Mg3Ru2O9 (P-1) / HSE06 / calculated smallest direct gap: 1.71 eV / calculated band gap with SOC: 1.71 eV
Na6OsO6 (R-3) / r²SCAN / elastic modulus c15: -5.8 GPa
C7H9Cl4Hg2NO (P-1) / r2SCAN+rVV10 / incompressibility: 16 GPa
NbOF3 (P2_12_12_1) / r²SCAN / effective electron mass in the b direction: 0.66 m₀ / electron effective mass along c: 4.5 m₀ / electron effective mass along a: 13 m₀